Calculated properties

MgO (Fm-3m) | a calculation of effective masses (r2SCAN on HSE06's structure, without spin-orbit coupling) | m*_e along the lightest axis: 0.37 m₀ | largest principal value of the conduction-band effective mass tensor: 0.37 m₀ | electron density-of-states effective mass: 0.37 m₀ | splitting between the spin-up and spin-down conduction band minima: 0.00 eV | average hole effective mass: 2.24 m₀ | hole effective mass in the lightest direction: 2.24 m₀